## KBrF4 (KBrF4 type, I4/mcm, 24 atoms per cell)
Lab-measured results
unit-cell volume: 423 Å³